- TiTa2N in P4/nmm: SCAN conventional cell volume 111.1 Å³, number of atoms in the cell 8
- Pb3SnSeTe2S in Fmm2: PET-OMat-S (machine-learned potential) conventional cell volume (64 atoms) 2031 Å³, volume per atom 31.74 Å³